Hg1 K2 Te1 in Fm-3m by r2SCAN+rVV10 -> total magnetic moment per formula unit 0.00 μB
As1 O4 Pr1 in I4₁/a by r²SCAN (remark: 4f moments left out) -> magnetic moment 0.00 μB/formula unit
Ag2 Lu6 O42 Rb6 Sn1 Sr6 Te7 in R-3 by r²SCAN -> total magnetic moment 0.00 μB per formula unit
Co3 Cu1 in P4/mmm by MS2 (remark: another spin order may be lower) -> magnetic moment 5.07 μB per formula unit